Y6NbO12 (space group R-3) / r²SCAN and PBEsol / highest polar longitudinal frequency 576 cm-1